We ran r²SCAN on TaW8 [I4/mmm] and found that its unscreened Drude plasma energy is 6.49 eV, its lowest of the three principal unscreened plasma energies is 6.41 eV, its solar absorptivity of the opaque material is 38 %, its T_vis of a 10 nm film is 19 %, its hyperbolic window width is 0.00 eV and its mean ε2 over 800–2500 nm (interband only, no Drude term) is 28. When Sc2FeB6 [Pbam, No. 55] is calculated with r²SCAN, the unscreened Drude plasma energy is 1.92 eV, the lowest of the three principal unscreened plasma energies is 1.64 eV, the lowest plasmon excitation energy is 21.74 eV, the solar absorptivity of the opaque material is 51 %, the T_vis of a 10 nm film is 24 % and the hyperbolic window width is 0.00 eV. When SrMg11Pd [C2/m, No. 12] is calculated with r²SCAN, the unscreened Drude plasma energy is 4.90 eV, the lowest of the three principal unscreened plasma energies is 4.65 eV, the lowest plasmon excitation energy is 10.72 eV, the LSPR quality factor −ε′/ε″ (λ = 633 nm) is 1.4, the solar absorptivity of the opaque material is 20 % and the T_vis of a 10 nm film is 27 %. When MgZr2Pd9 [P4/mmm, No. 123] is calculated with r²SCAN, the unscreened Drude plasma energy is 3.76 eV, the lowest of the three principal unscreened plasma energies is 2.73 eV, the lowest plasmon excitation energy is 9.08 eV, the solar absorptivity of the opaque material is 44 %, the T_vis of a 10 nm film is 10 % and the hyperbolic window width is 0.00 eV.